Simulation summary

| Formula | Space group | Theory | Result |
|---|---|---|---|
| Rb₄U₅O₁₆Cl₂ | P2₁/c, No. 14 | r2SCAN | unit cell volume (54 atoms) 1024 Å³ |
| YPd8Al4 | I4/mmm | r2SCAN | unit cell volume 406.6 Å³; number of formula units Z 2 |